Computed values

Within PW91, a substitutional germanium impurity at the antimony site (Ge_{Sb}) in InSb (1/16 substitution) is found to have a computed E_LUMO − E_HOMO of 0.000 eV.

Within DFT-HSE06, triclinic Ge₃Sn (space group P1, No. 1) is found to have a computed E_LUMO − E_HOMO of 0.025 eV.

Within PBE+D3(BJ), a neutral missing selenium atom (V_{Se}) (site 2 of 4) in trigonal Hf₃Se₈Zr (space group P3̄m1, No. 164) (36 atoms per supercell) is found to have a computed E_LUMO − E_HOMO of 0.000 eV.

Within DFT-HSE06, a substitutional nitrogen impurity at the oxygen site (N_{O}) in a sheet of MgO₃Ti (1/18 substitution) is found to have a computed E_LUMO − E_HOMO of 2.606 eV, a net spin magnetisation per cell of 1 Bohr magnetons and a maximum spin magnetic moment on a single atom of 0.557 Bohr magnetons.

orthorhombic CdMnTe₂ (space group Cmmm, No. 65) was studied in DFT-PBE, where its computed E_LUMO − E_HOMO equals 0.000 eV.

A substitutional yttrium impurity at the strontium site (Y_{Sr}) in orthorhombic CaSnSr (space group Pnma, No. 62) (25% Y-doped) was studied in DFT-PBEsol, where its computed E_LUMO − E_HOMO equals 0.000 eV.

A substitutional platinum impurity at the silver site (Pt_{Ag}) in tetragonal Ag₂O (space group P4₂/nnm, No. 134) (-0.8% biaxial strain in the (001) plane, 1/16 doping) was studied in DFT-HSE06, where its computed E_LUMO − E_HOMO equals 0.000 eV and its maximum spin magnetic moment on a single atom equals 0.502 Bohr magnetons.

Within rVV10, a neutral missing tungsten atom (V_{W}) in trigonal MoS₄W (space group P3̄m1, No. 164) (36 atoms per supercell) is found to have a computed E_LUMO − E_HOMO of 0.147 eV.

A substitutional silicon impurity at the gallium site (Si_{Ga}) (next to 3 As and 1 P) in monoclinic As₇Ga₂In₆P (space group Pm, No. 6) (1/4 substitution) was studied in DFT-r2SCAN, where its computed E_LUMO − E_HOMO equals 0.000 eV.

A substitutional antimony impurity at the zinc site (Sb_{Zn}) in rhombohedral F₆PtZn (space group R3̄, No. 148) (1/4 substitution) was studied in PBE+U, where its computed E_LUMO − E_HOMO equals 0.000 eV.

trigonal GaIn₃Se₂Te₂ (space group P3m1, No. 156) was studied in PBE+D3(BJ), where its computed E_LUMO − E_HOMO equals 0.196 eV and its computed widest band gap in the vicinity of the Fermi level equals 0.222 eV.

A neutral Hf vacancy (site 2 of 3) in Hf3S5Se (space group P3m1) (36-atom cell) was studied in rev-vdW-DF2 (remark: doubtful: the moment doesn't fit the electron count, so bands are partly filled on this k-mesh), where its computed E_LUMO − E_HOMO equals 0.000 eV.